DFT results

Task: estimate the r2SCAN+rVV10 result for amorphous Ti20.3Zr13O66.7 (remark: a learned potential made the glass).
Answer: phonon heat capacity Cv(500 K) in the harmonic approximation 0.683 J/(g K) and phonon heat capacity Cv(600 K) in the harmonic approximation 0.708 J/(g K)